[BLYP] TaNbCN (P3m1): conventional cell volume = 47.28 Å³, number of atoms in the cell = 4, volume per atom = 11.82 Å³
[PET-OMAD-S (machine-learned potential)] intermetallic AlZn (#141): cell volume V (8 atoms) = 122.4 Å³, volume per atom = 15.30 Å³